First-principles data

crystal  space group  system  method  remark  result
Ti6Ni5Cu  P-1, No. 2  -  r2SCAN  -  bulk resistivity times mean free path along the axis where the product is largest 37.7 ×10⁻¹⁶ Ω m²
Cs2MnSn3O8  R3m, No. 160  -  r2SCAN+U  -  ΔE_hull 0.0 meV per atom; D_calc 5.23 g/cm^3; formation energy with SOC -1.919 eV/atom
NaAuNpSe3  Cmcm, No. 63  -  r2SCAN+rVV10  -  heat of formation -1.2 eV/atom
Zr2AlN  R-3m  on the lattice of Ti2AlN  MS-B86bl  -  density of states within about 0.2 eV of the Fermi energy 0.291 states/eV per atom; average band velocity magnitude at EF 5.343 10⁵ m/s
Fm-3m Al(110) on P-3m1 Ac2O3(01-11)  -  -  r2SCAN+rVV10  this method failed a lab check: work of separation  work of separation 1.22 J/m^2
Mg3CuSi2  Pnma, No. 62  -  r2SCAN  -  ε2^inter(0.5 eV) 61; ε2^inter(0.75 eV) 41; ε2^inter(1 eV) 31; ε2^inter(1.25 eV) 24; ε2^inter(1.5 eV) 24; ε2^inter(2 eV) 22
Cu2Au3Zn2  C2/m, No. 12  -  r2SCAN  -  ε2^inter(3 eV) 6.7; ε2^inter(5 eV) 5.0
CrFeRh  I4mm, No. 107  -  r2SCAN+SOC  -  magnetocrystalline anisotropy K -1.90 MJ/m³; anisotropy energy E_ani -0.24 meV per magnetic atom
BaSi7P10  P1, No. 1  -  r2SCAN shifted to the HSE06 gap  -  refractive index at 589 nm nearly parallel to a* 3.50; n(589 nm) at 32° from c 3.59; refractive index n at 15° from [010] (λ = 589 nm) 3.63
GaGeAsSe  P3m1  -  r2SCAN+rVV10 shifted to the HSE06 gap  -  refractive index perpendicular to the c axis at 589 nm 3.57; c-axis refractive index at 589 nm 3.42
Cs5K3Cl8  R-3m, No. 166  -  r2SCAN+rVV10  -  heat of formation -2.3 eV/atom
Hf2Zr2C3S  Cmmm  1 + 1 superlattice  HSE06  -  calculated energy gap 0.0 eV
cubic antiperovskite Na3OCl  -  N dopant on an O site  r2SCAN with HSE06 band edges  -  free-to-bound emission linewidth at 300 K (hole capture in charge state -1) 0.56 eV
Ta2Nb  I4/mmm, No. 139  -  PBEsol  -  lattice constant a 3.280 Å; cell length c 9.828 Å; D_calc 14.29 g/cm^3; mean nearest-neighbour distance 2.831 Å
Sc8MgNi2  C2/m, No. 12  -  r2SCAN  -  magnitude of e²qQ/h at the Ni site 26.8 MHz; highest ν_NQR(Ni) 13.4 MHz
CsMgBe3F9  P-6c2, No. 188  -  r2SCAN  -  cell volume per atom 14 A^3/atom
KBaY(BO3)2  R3m, No. 160  -  HSE06  -  calculated energy gap 5.8 eV
Ta2PdAu3  P4mm  -  MACE-MPA-0 (machine-learned potential)  without LO-TO splitting  highest Γ-point phonon frequency 171 cm⁻¹
PbTi2O5  Pmmn, No. 59  -  r2SCAN  -  shortest Ti–O bond length 1.70 Å; shortest Pb–O bond length 2.57 Å
W2CSe2  R-3m  -  HSE12s  -  calculated energy gap 0.0 eV
AgInSn2  P4/mmm, No. 123  -  r2SCAN+SOC  -  cell volume per atom 24 A^3/atom
2H-tin disulfide  P-3m1, No. 164  Al dopant on a Sn site  DD-RSH-CAM  -  E(+/-) - E_VBM 1.08 eV; E_CBM - E(+/-) 1.72 eV
Sr2Ni4InAs3  P-4m2, No. 115  -  r2SCAN  -  plasma frequency 4.14 eV; rms electron group velocity at EF 4.16 ×10⁵ m/s; figure of merit ρ0λ 12.5 ×10⁻¹⁶ Ω m²; min. plasma freq. 3.40 eV; ωp,max 4.46 eV; ρ × λ (best axis) 10.8 ×10⁻¹⁶ Ω m²
PbTi2O6  C2/m, No. 12  Pb interstitial  r2SCAN with HSE06 band edges  further charges may be stable  E(4+/3+) - E_VBM 2.07 eV; E_CBM - E(4+/3+) 0.15 eV; E(3+/2+) - E_VBM 2.14 eV; E_CBM - E(3+/2+) 0.09 eV; E(2+/+) - E_VBM 2.19 eV; E_CBM - E(2+/+) 0.04 eV
SrPd2In2  I4/mmm, No. 139  -  r2SCAN  -  colour parameter L* 86; redness (a*) 0.00; CIELAB b* (+ yellow, − blue) 20; chroma C* 20
Li3Sc3ZrS8  R-3m, No. 166  -  r2SCAN  -  average QTAIM atomic volume of Li 3.8 Å^3; average QTAIM atomic volume of Sc 10.0 Å^3; average QTAIM atomic volume of Zr 12.1 Å^3; average QTAIM atomic volume of S 29.4 Å^3
TaSi2/Si(111) metal-semiconductor junction, with interfacial Ge  -  -  r2SCAN with HSE06 band edges  this method failed its lab check  n-type Schottky barrier height 0.48 eV; p-type Schottky barrier height 0.63 eV
Nb3Ir on 3C-SiC(110)  -  -  r2SCAN  -  interfacial energy 1.94 J/m^2
Y4Al4O11  Pm, No. 6  -  r2SCAN  -  calculated smallest valence-to-conduction band separation at the same k-point 2.34 eV
calcium arsenate  R-3m, No. 166  n-type conduction  HSE06+SOC  -  Seebeck coefficient at 900 K and a carrier concentration of 1e+18 cm⁻³ -528 μV K⁻¹; Seebeck coefficient at 900 K and a carrier concentration of 1e+19 cm⁻³ -332 μV K⁻¹; Seebeck coefficient at 900 K and a carrier concentration of 1e+20 cm⁻³ -151 μV K⁻¹
CsK2PuF6  R3, No. 146  -  r2SCAN  -  magnetisation μ0M 0.26 T
CsRbCd2F6  P4/mmm, No. 123  -  r2SCAN  -  CBM effective mass 0.44 m0